Calculated properties

Pt2SnBi [Pmmn, #59]; PBEsol; conventional cell volume: 170.7 Å³; number of atoms in the cell: 8
zinc blende SiGe; MS2; conventional cell volume: 171.2 Å³; number of formula units Z: 4
3C-SiC [F-43m]; PET-OMAD-S+D3(BJ) (machine-learned potential); conventional cell volume: 81.31 Å³; number of formula units Z: 4
Zr3Cu4Zn4 [Immm, #71]; r2SCAN; conventional cell volume (22 atoms): 339.2 Å³
TaW5Nb [Fmm2, #42]; r2SCAN; conventional cell volume: 459.1 Å³; number of atoms in the cell: 28
Cu4InBi [F-43m]; WC; conventional cell volume (Z = 4): 375.9 Å³; volume per atom: 15.66 Å³
Ag3SO4F [P-43m, #215]; LDA; conventional cell volume (9 atoms): 116.3 Å³
Sc5Ir4Sn [P4/mmm, #123]; r2SCAN; conventional cell volume (10 atoms): 179.2 Å³; volume per atom: 17.92 Å³
TlAuTe4 [P2/c, #13]; r2SCAN+rVV10; conventional cell volume (Z = 2): 408.1 Å³; volume per atom: 34.01 Å³
bcc indium; PBEsol; conventional cell volume: 51.78 Å³; number of atoms in the cell: 2
Pa2C [P-3m1, #164]; r2SCAN; conventional cell volume (3 atoms): 60.30 Å³
CoNiGeSi [P2_1, #4]; MACE-MPA-0 (machine-learned potential); conventional cell volume: 93.91 Å³; number of formula units Z: 2; volume per atom: 11.74 Å³
AlBAsSb [R3m]; r2SCAN (remark: doubtful: the cell's symmetry or starting geometry may have kept it from a lower structure); conventional cell volume (hexagonal axes, Z = 3): 255.2 Å³
copper germanium telluride [Cm, #8]; PET-MAD-S 1.6 (machine-learned potential); conventional cell volume (Z = 2): 322.5 Å³
Ag6CdIn [P4/mmm, #123]; HSE06; conventional cell volume: 148.3 Å³; number of atoms in the cell: 8
Zn2SeS [Cm]; Stillinger-Weber (force field); conventional cell volume: 514.9 Å³; number of formula units Z: 6
ZrCu4ZnAl2 [P4/mmm, #123]; HSE06; conventional cell volume (Z = 1): 115.0 Å³
AgRuS3 [Pnma, #62]; r2SCAN+rVV10; conventional cell volume: 340.8 Å³; number of formula units Z: 4; volume per atom: 17.04 Å³
KScSn2O6 [Amm2, #38]; r2SCAN; conventional cell volume (Z = 2): 265.6 Å³
Ir4Sb4SeS3 [R3]; HSE06; conventional cell volume (hexagonal axes, 36 atoms): 672.7 Å³
RuNi6Cu [P4/mmm]; MACE-MPA-0 (machine-learned potential); conventional cell volume: 91.85 Å³; number of atoms in the cell: 8; volume per atom: 11.48 Å³
vanadium dioxide(R); SevenNet-0 (machine-learned potential); conventional cell volume: 62.27 Å³; number of formula units Z: 2
Rh3Si2 [P-3m1]; r2SCAN; conventional cell volume (Z = 1): 68.90 Å³
cesium bismuthide [Fm-3m, #225]; SevenNet-0 (machine-learned potential); conventional cell volume (16 atoms): 794.9 Å³